Calculated properties

Formula	Space group	Case	experiment	Functional	E_form [eV atom⁻¹]
hexagonal ErPdPb	P-62m, #189	-	-	DFT (r2SCAN)	-0.81
orthorhombic Mg5AuGa2	Pbam, #55	-	-	DFT (r2SCAN)	-0.26
monoclinic La3PtIn	C2/m, #12	-	-	DFT (r2SCAN)	-0.76
triclinic CuSnF6	P-1, #2	-	-	DFT (r2SCAN)	-2.38
rhombohedral In2Sb4Te	R-3m, #166	-	-	DFT (r2SCAN)	-0.13
HfCuSi	Pnma	-	-	DFT (r2SCAN)	-0.64
BiNpTe	P4/nmm	-	-	r2SCAN+rVV10	-1.02
baddeleyite-type hafnium oxide	-	-	formation enthalpy -1144.7 kJ/mol (monoclinic, 298 K)	BEEF-vdW	-3.59
orthorhombic Ba3Al2Ge2	Immm, #71	-	-	PET-MAD-S 1.6 (machine-learned potential)	-0.61
triclinic FeC6O3SCl2	P-1, #2	-	-	r2SCAN+rVV10	-0.42
orthorhombic BaAg2SiSe2Te2	Fmm2, #42	-	-	hybrid DFT (HSE06)	-0.79
orthorhombic La5IrSb2	Pnma, #62	-	-	r2SCAN+rVV10	-1.08
cubic TaCoNiAl	F-43m, #216	1/1 SL	-	hybrid DFT (HSE06)	-0.28
rhombohedral In2Al5P6As	R3m, #160	-	-	hybrid DFT (HSE06)	-0.58
LuRhPt	Imma	-	-	MACE-MPA-0 (machine-learned potential)	-0.97
C4Cl4S3	P-1	-	-	PBEsol+D3(BJ)	-0.04